When CuLi₂S₄Sb [I4̄2m] is calculated with DFT-r2SCAN, the m*_DOS (electrons) is 0.83 m_0, the conduction-band effective DOS at room temperature is 1.9e+19 per cm³, the spacing of the two lowest CBs is 1.15 eV, the hole effective mass m_p* is 1.5 m_0, the hole DOS mass m_dh is 3.2 m_0 and the effective density of states in the valence band at room temperature is 1.4e+20 per cm³.
When AgBiCl₆K [C2] is calculated with r²SCAN+rVV10, the m*_DOS (electrons) is 6.2 m_0, the conduction-band effective DOS at room temperature is 3.8e+20 per cm³, the gap to the next-higher conduction band in the same spin channel is 3.43 eV, the hole effective mass m_p* is 16 m_0, the hole DOS mass m_dh is 11 m_0 and the effective density of states in the valence band at room temperature is 9.1e+20 per cm³.
We ran DFT-r2SCAN on T′-phase CuEu₂O₄ and found that its m*_DOS (electrons) is 2.7 m_0, its conduction-band effective DOS at room temperature is 1.1e+20 per cm³, its gap to the next-higher conduction band in the same spin channel is 0.22 eV, its hole effective mass m_p* is 2.8 m_0, its hole DOS mass m_dh is 5.1 m_0 and its effective density of states in the valence band at room temperature is 2.9e+20 per cm³.
We ran DFT-r2SCAN on KMg₄O₁₂P₃ [Pnnm] and found that its m*_DOS (electrons) is 0.50 m_0, its conduction-band effective DOS at room temperature is 8.9e+18 per cm³, its spacing of the two lowest CBs is 0.42 eV, its hole effective mass m_p* is 12 m_0, its hole DOS mass m_dh is 9.7 m_0 and its effective density of states in the valence band at room temperature is 7.6e+20 per cm³.
We ran r²SCAN+rVV10 on C₁₂H₈O₄Pb [C2/c] and found that its m*_DOS (electrons) is 1.2 m_0, its conduction-band effective DOS at room temperature is 3.2e+19 per cm³, its spacing of the two lowest CBs is 0.28 eV, its hole effective mass m_p* is 7.6 m_0, its hole DOS mass m_dh is 8.2 m_0 and its effective density of states in the valence band at room temperature is 5.9e+20 per cm³.
We ran r²SCAN+rVV10 on AgLa₂RbS₄ [Cmcm] and found that its m*_DOS (electrons) is 1.3 m_0, its conduction-band effective DOS at room temperature is 3.7e+19 per cm³, its spacing of the two lowest CBs is 0.00 eV, its hole effective mass m_p* is 1.3 m_0, its hole DOS mass m_dh is 2.0 m_0 and its effective density of states in the valence band at room temperature is 7.2e+19 per cm³.
When CuKO [I4/mmm] is calculated with DFT-r2SCAN, the m*_DOS (electrons) is 1.0 m_0, the conduction-band effective DOS at room temperature is 2.5e+19 per cm³, the spacing of the two lowest CBs is 0.72 eV, the hole effective mass m_p* is 7.6 m_0, the hole DOS mass m_dh is 7.6 m_0 and the effective density of states in the valence band at room temperature is 5.2e+20 per cm³.
We ran r²SCAN+U on MgMn₂Na₂O₆ [R3̄] and found that its m*_DOS (electrons) is 6.2 m_0, its conduction-band effective DOS at room temperature is 3.9e+20 per cm³, its gap to the next-higher conduction band in the same spin channel is 0.29 eV, its energy of the opposite-spin conduction band minimum above the CBM is 0.83 eV, its hole effective mass m_p* is 10 m_0 and its hole DOS mass m_dh is 10 m_0.
When C₂LaNaO₆ [Pmc2₁] is calculated with DFT-r2SCAN, the m*_DOS (electrons) is 7.6 m_0, the conduction-band effective DOS at room temperature is 5.3e+20 per cm³, the spacing of the two lowest CBs is 0.03 eV, the hole effective mass m_p* is 3.7 m_0, the hole DOS mass m_dh is 4.3 m_0 and the effective density of states in the valence band at room temperature is 2.2e+20 per cm³.
We ran DFT-r2SCAN on Ge₂P₂Sr [P4₂mc] and found that its m*_DOS (electrons) is 1.7 m_0, its conduction-band effective DOS at room temperature is 5.4e+19 per cm³, its spacing of the two lowest CBs is 0.17 eV, its hole effective mass m_p* is 0.36 m_0, its hole DOS mass m_dh is 0.34 m_0 and its effective density of states in the valence band at room temperature is 5e+18 per cm³.
We ran DFT-r2SCAN on Lu3O2F5 [Pnma] and found that its m*_DOS (electrons) is 0.51 m_0, its conduction-band effective DOS at room temperature is 9.2e+18 per cm³, its spacing of the two lowest CBs is 0.36 eV, its hole effective mass m_p* is 2.8 m_0, its hole DOS mass m_dh is 7.8 m_0 and its effective density of states in the valence band at room temperature is 5.5e+20 per cm³.
We ran r²SCAN+U on FeNbO4 [Pna21] and found that its m*_DOS (electrons) is 7.2 m_0, its conduction-band effective DOS at room temperature is 4.9e+20 per cm³, its gap to the next-higher conduction band in the same spin channel is 0.00 eV, its hole effective mass m_p* is 1.9 m_0, its hole DOS mass m_dh is 2.5 m_0 and its effective density of states in the valence band at room temperature is 9.6e+19 per cm³.